Calculated properties

monoclinic BiGa2O6As (No. 15), electrons in the conduction band; r2SCAN with spin–orbit coupling; highest power factor over relaxation time (300 K) 3.3 ×10¹⁰ W/(m K² s); highest power factor over relaxation time (600 K) 8.8 ×10¹⁰ W/(m K² s); highest power factor over relaxation time (900 K) 15 ×10¹⁰ W/(m K² s)
Cu2WS4/BiOBr heterobilayer; HSE06 with r2SCAN's spin-orbit shift; calculated lower sheet's gap 3.08 eV; calculated upper sheet's gap 2.48 eV
orthorhombic PdLi2O2 (No. 71), F-on-O substitution (F(O)); HSE06; transition level above valence band (+1/0) 1.86 eV; transition level below conduction band (+1/0) 1.34 eV; transition level above valence band (0/-1) 2.42 eV; transition level below conduction band (0/-1) 0.78 eV
monoclinic LiCsSO4 (No. 14); r²SCAN; electron mass (at 9° from a) 0.52 m_e; electron mass (at 9° from the normal to the ab plane) 0.53 m_e; electron mass (along b) 0.58 m_e
trigonal Bi2CaBa2 (No. 164); r2SCAN+rVV10; distance to the next valence band 1.03 eV
hexagonal Zn2CuCa2P3 (10-12) surface (No. 194), top layer half a layer of Ca, then Cu (out of CuP2), 2 P (out of CuP2), Zn, half a layer of Ca and Zn, from the bulk band edges; HSE06; surface ionization energy 2.83 eV
tetragonal In4CdI6 (101) surface (No. 128); r²SCAN (remark: perhaps lowered by a distortion); surface energy 0.19 J/m²
tetragonal MgCaSr (No. 129); r²SCAN; interband ε2 (0.5 eV) 81; interband ε2 (0.75 eV) 36; interband ε2 (1 eV) 20; interband ε2 (1.25 eV) 13; interband ε2 (1.5 eV) 9.5; interband ε2 (2 eV) 4.0